Task: estimate the r2SCAN meta-GGA result for Nb$_{6}$NiC$_{4}$ [Cmcm].
Answer: real permittivity ε′ at 633 nm 1.3 and imaginary part of the dielectric constant at a wavelength of 633 nm 22

Task: estimate the r²SCAN+U result for Fe$_{2}$InSnO$_{6}$ [P1].
Answer: mean on-site force constant Φ$_{ii}$ of Fe 200 N/m, mean on-site force constant Φ$_{ii}$ of In 260 N/m, mean on-site force constant Φ$_{ii}$ of Sn 389 N/m and mean on-site force constant Φ$_{ii}$ of O 194 N/m

Task: estimate the r²SCAN with HSE06 band edges result for C on O's site in La5O2NS4 [C2/m] (site 4i at 0.5 0 0.09, in the growth that favours it most) (remark: further charges may be stable).
Answer: charge-state +1 formation energy (E$_{F}$ at the VB maximum) 2.42 eV, charge-state 0 formation energy (E$_{F}$ at the VB maximum) 3.43 eV, charge-state -1 formation energy (E$_{F}$ at the VB maximum) 4.49 eV and charge-state -2 formation energy (E$_{F}$ at the VB maximum) 6.08 eV

Task: estimate the r2SCAN meta-GGA result for Ag$_{2}$Al$_{2}$SnS$_{6}$ [C2/m].
Answer: bulk modulus B$_{0}$ 36 GPa

Task: estimate the HSE06 hybrid DFT result for ScBiS$_{3}$ [P$\bar{1}$] (P$\bar{1}$ atomic arrangement with 75% mixed pairs).
Answer: theoretical band gap 2.31 eV

Task: estimate the r²SCAN with HSE06 band edges result for a silicon monovacancy in orthorhombic magnesium silicon nitride [Pna2$_{1}$] (at the defect's most favorable μ limit).
Answer: charge-state +2 formation energy (E$_{F}$ at the VB maximum) 4.96 eV, charge-state +1 formation energy (E$_{F}$ at the VB maximum) 6.44 eV, charge-state -3 formation energy (E$_{F}$ at the VB maximum) 16.74 eV and charge-state -4 formation energy (E$_{F}$ at the VB maximum) 21.30 eV

Q: What does HSE06 hybrid DFT give for VCo$_{3}$S$_{4}$ [P$\bar{4}$3m]?
A: The atomic volume is 16.6 Å³ per atom.

Task: estimate the r2SCAN meta-GGA result for the (110) surface of CdSiN$_{2}$ [Pna2$_{1}$] (remark: may be polar).
Answer: surface formation energy 1.92 J/m^2

Task: estimate the r2SCAN meta-GGA result for Ti3Ta2Co2 [C2/m].
Answer: bulk modulus B$_{0}$ 163 GPa

Q: What does r²SCAN+rVV10 with HSE06 band edges give for an interstitial hydrogen atom in Cu$_{6}$NbVTe$_{8}$ [P$\bar{4}$2m] (at the defect's most favorable μ limit)?
A: The charge-state +1 formation energy (E$_{F}$ at the VB maximum) is 1.30 eV, the charge-state 0 formation energy (E$_{F}$ at the VB maximum) is 1.79 eV and the charge-state -1 formation energy (E$_{F}$ at the VB maximum) is 2.57 eV.

Task: estimate the r²SCAN+rVV10 result for CsBaNbO$_{4}$ [P2$_{1}$/m].
Answer: energy offset between the first and second valence bands 0.00 eV

Q: What does r²SCAN+rVV10 give for trigonal HfS$_{2}$(0001) with a trigonal Ta$_{2}$C(0001) overlayer?
A: The minimum atom–atom distance between film and substrate is 2.40 angstrom and the potential step due to the interface dipole is -0.17 eV.

Task: estimate the r2SCAN meta-GGA result for Pt$_{2}$AuGe$_{4}$ [C2/m].
Answer: unscreened Drude ħω_p 5.34 eV, lowest unscreened intraband plasma energy over electric-field directions 3.81 eV, position of the lowest plasmon resonance 16.84 eV, LSPR quality factor −ε′/ε″ (λ = 633 nm) 0.38, percentage of solar radiation absorbed by an opaque slab 35 % and T$_{vis}$ of a 10 nm film 22 %

Q: What does a learned potential give for a-Al$_{0.52}$Si$_{0.48}$O$_{0.91}$N$_{0.56}$?
A: The dens. is 2.824 g/cc, the number of atoms per unit volume is 84.094 atoms/nm³ and the average cation coordination is 4.152.

Task: estimate the r²SCAN+rVV10 result for Cs$_{2}$Rb$_{3}$TlI$_{6}$ [C2/m].
Answer: Cs 5p orbital occupancy per atom 6.0, occupied Cs 5p band center relative to the valence band maximum -7.12 eV, Rb 4p orbital occupancy per atom 6.0, occupied Rb 4p band center relative to the valence band maximum -9.70 eV, Tl 6s orbital occupancy per atom 2.0 and occupied Tl 6s band center relative to the valence band maximum -3.65 eV

Task: estimate the r2SCAN meta-GGA result for a-(Al$_{2}$O$_{3}$)$_{0.46}$(CaO)$_{0.54}$ (remark: a learned potential made the glass).
Answer: ε(0) 9.481